Computed values

Within r2SCAN+rVV10, C₁₂H₁₃CdNO₆S₂ (P2₁) is found to have a mean net atomic charge of N from Bader analysis of -1.34 e, a mean net atomic charge of H from Bader analysis of 0.10 e, a mean net atomic charge of Cd from Bader analysis of 1.36 e, a mean net atomic charge of C from Bader analysis of 0.28 e, a mean net atomic charge of O from Bader analysis of -1.31 e and a mean net atomic charge of S from Bader analysis of 1.59 e.
V13Mo2 (P-1) was studied in r2SCAN, where its mean net atomic charge of V from Bader analysis equals 0.17 e and its mean net atomic charge of Mo from Bader analysis equals -1.07 e.